Simulation summary

r²SCAN predicts that Ho4RhCd (space group F-43m) has a bulk modulus of 64 GPa.
r²SCAN+rVV10 gives Cr(110) on MgO(110) (rock salt structure) (remark: this method failed a lab check: a work of adhesion's change between two substrates) a work of separation of 2.46 J/m², a work of adhesion (at most twice the metal's surface energy) of 2.46 J/m² and a contact angle of 102 degrees.
r²SCAN+rVV10 gives rhombohedral Th2RuSe (space group R-3m) a permittivity at 633 nm (ε1) of 8.4 and a permittivity at 633 nm (ε2) of 18.
WC gives Ca4TeO3 (space group Pm-3m) (remark: doubtful: it includes the strain energy of another functional's geometry) an energy of mixing from CaO and CaTe in the Fm-3m structure of 700.5 meV/atom.